DFT results

- Hg2ZnSe3 [Cc], point defect V_Hg, 4a position with (x, y, z) = (0, 0.08, 0): r2SCAN+rVV10 with HSE06 band edges (remark: further charges may be stable) transition level (0/2+) above E_v 0.02 eV, transition level (0/2+) below E_c 0.56 eV, transition level (2-/0) above E_v 0.27 eV, transition level (2-/0) below E_c 0.31 eV
- CuAlSi2N4 [Pc]: r2SCAN+rVV10 bulk modulus 232 GPa
- Y2ScPtGa3Ge2 [Amm2]: r²SCAN bulk modulus 93 GPa
- InAl2As3 [Cc], point defect Mn_In, growth conditions most conducive to defect formation: r2SCAN+rVV10 with HSE06 band edges E_f(q = -1, E_F = E_VBM) 1.53 eV, E_f(q = -2, E_F = E_VBM) 4.20 eV
- Mn4Co8ZnIn3 [Pm-3m], -1% biaxial strain in the (110) plane: PET-OMat-S (machine-learned potential) average volume per atom 12.6 Å^3/atom
- Pr3Ni4Ge4 [Immm]: r²SCAN unscreened plasma energy of the conduction electrons 3.49 eV, lowest unscreened intraband plasma energy over electric-field directions 2.94 eV, lowest plasmon energy 14.94 eV, localised surface plasmon Q factor (−ε_1/ε_2) for 633 nm light 0.16, solar absorptivity of the opaque material 47 %, daylight transmission at 10 nm thickness 42 %
- Mg5S3Se2 [Cm], -2.4% biaxial strain in the (001) plane: PBEsol lowest Γ-point phonon frequency excluding acoustic modes (imaginary reported as negative) 55.66 cm^-1, average ε_∞ 4.428, n_∞ (orientational average) 2.104
- C10H8AgClN2 [C2/c], conduction electrons: r2SCAN+SOC (remark: The undoped crystal's own electrons and holes change the coefficient by 10 μV/K or more up to 10¹⁸ per cm³ at 900 K, and the second set's often at heavier doping and lower temperature too. Those values hang on the gap, and on giving electrons and holes the same relaxation time. r2SCAN usually makes a gap too narrow. HSE06 gives these bands a gap of 2.67 eV; The electrons are so heavy that they may hop rather than move in bands, which the calculation assumes) Seebeck coefficient S at T = 900 K and doping concentration 1e+18 cm⁻³ -727 μV/K, Seebeck coefficient S at T = 900 K and doping concentration 1e+19 cm⁻³ -597 μV/K, Seebeck coefficient S at T = 900 K and doping concentration 1e+20 cm⁻³ -399 μV/K, Seebeck coefficient S at T = 900 K and doping concentration 1e+21 cm⁻³ -194 μV/K
- Zr4CoRh [P4/mmm], SL with (m, n) = (1, 1): MACE-MPA-0 (machine-learned potential) average volume per atom 19.1 Å^3/atom
- CuS on top of 4H-SiC(000-1): r2SCAN with HSE06 band edges (remark: this method failed its lab check) Schottky barrier to the conduction band 1.08 eV, Schottky barrier to the valence band 2.06 eV
- Zn3BeSe4 [I-42m], point defect Li_Be, growth conditions most conducive to defect formation: r2SCAN with HSE06 band edges E_f(q = 0, E_F = E_VBM) 1.17 eV, E_f(q = -1, E_F = E_VBM) 1.36 eV
- K2CrNpTe4 [P2/m]: r2SCAN+rVV10 average volume per atom 33.2 Å^3/atom